{"compound": "SrMgZnSb2", "space_group": "P3m1", "system": "gap: G0W0, wavelength: 365, period: 100, width: 30, height: 150", "method": "r2SCAN with the gap of G₀W₀@r2SCAN, with independent particles", "film's refractive index n at 365 nm": 4.28, "film's extinction coefficient k at 365 nm": 2.03}
{"compound": "chalcopyrite ZnGeSb2", "space_group": "I-42d", "system": "gap: G0W0, wavelength: 365, period: 100, width: 30, height: 150", "method": "r2SCAN with the gap of G₀W₀@r2SCAN, with independent particles", "film's refractive index n at 365 nm": 3.67, "film's extinction coefficient k at 365 nm": 2.24}